With MACE-MPA-0 (machine-learned potential), we obtain for Be4Zn3CdSe8 in P1 a bulk modulus of 65 GPa.